Calculated properties

DFT-r2SCAN gives rhombohedral Y$_{2}$AgC in R$\bar{3}$m an energy above hull of 57 meV/atom, a cohesive energy of 5.01 eV/atom, a states at Fermi level of 0.47 per eV per atom, an unenhanced Sommerfeld coefficient of 4.40 mJ/(mol K²) and a density of 5.84 g/cm³.
DFT-r2SCAN gives rhombohedral CaRhIr$_{2}$Al$_{4}$ in R$\bar{3}$m an energy above hull of 70 meV/atom, a cohesive energy of 5.40 eV/atom, a states at Fermi level of 0.13 per eV per atom, an unenhanced Sommerfeld coefficient of 2.40 mJ/(mol K²), a density of 7.89 g/cm³ and a formation energy with spin-orbit coupling of -0.868 eV/atom.